Computed values

compound & symmetry & functional & result & experimental value \\
\hline
C40 chromium disilicide & - & PBE0 & calculated direct gap E$_{g}$^dir 2.33 eV & smallest direct gap = 0.67 eV (optical absorption) \\
CuMo2O7 & C2 & DFT-HSE06 & calculated direct gap E$_{g}$^dir 2.78 eV & - \\
ordered Mg$_{0.5}$Hg$_{0.5}$SnAs$_{2}$ & No. 82 & DFT-HSE06 & calculated direct gap E$_{g}$^dir 0.45 eV; bandgap calculated with spin–orbit coupling (SOC) 0.34 eV; calculated SOC-corrected minimum direct gap 0.34 eV & - \\
FrIF6 & R-3 & DFT-HSE06 & calculated direct gap E$_{g}$^dir 5.28 eV; bandgap calculated with spin–orbit coupling (SOC) 4.80 eV; calculated SOC-corrected minimum direct gap 4.80 eV & - \\